{"compound": "CaScSb", "space_group": "I4/mmm, no. 139", "method": "r2SCAN+rVV10", "mean Bader effective charge Q_B of Ca [e]": 1.36, "mean Bader effective charge Q_B of Sc [e]": 0.80, "mean Bader effective charge Q_B of Sb [e]": -2.16}
{"compound": "LiHgSBr", "space_group": "Pmma, no. 51", "method": "r2SCAN+rVV10", "mean Bader effective charge Q_B of Li [e]": 0.89, "mean Bader effective charge Q_B of Hg [e]": 0.60, "mean Bader effective charge Q_B of S [e]": -0.73, "mean Bader effective charge Q_B of Br [e]": -0.76}
{"compound": "Pd6Au5In", "space_group": "Cmmm", "method": "r²SCAN", "mean Bader effective charge Q_B of Pd [e]": -0.02, "mean Bader effective charge Q_B of Au [e]": -0.16, "mean Bader effective charge Q_B of In [e]": 0.92}
{"compound": "VRuIr2", "space_group": "P4/mmm, no. 123", "method": "r²SCAN", "mean Bader effective charge Q_B of V [e]": 1.35, "mean Bader effective charge Q_B of Ru [e]": -0.06, "mean Bader effective charge Q_B of Ir [e]": -0.65}